{"formula": "Cs₂NiO₃", "sg": "Cmcm", "case": "double counting: following, kelvin: 600", "xc": "PBEsol+DMFT at 600 K", "magnetic-ion contribution to the states at the poorer edge of the DMFT gap (0 if there is no gap or a wide band sets it) [%]": 0.0}
{"formula": "Sr₂AcCu₃O₆", "sg": "C2/m", "xc": "r2SCAN+rVV10, from the optical spectrum", "ω_p,intra [eV]": 3.69}
{"formula": "ordered Ga₀.₅Al₀.₅N", "sg": "P3m1", "case": "(0001) in-plane biaxial strain of +3%", "xc": "PBEsol", "cell length a [angstrom]": 3.240, "c lattice constant [angstrom]": 5.016, "density [g cm⁻³]": 4.541, "⟨d_NN⟩ [angstrom]": 1.931, "d_min(Ga–first shell) [angstrom]": 1.968, "distance from gallium to the furthest atom in its first coordination sphere [angstrom]": 1.968}
{"formula": "Pb2ZnO2I2", "sg": "C2/m", "xc": "r2SCAN, of the electrons alone, at long wavelengths", "birefringence magnitude": 0.287, "refractive index": 2.484}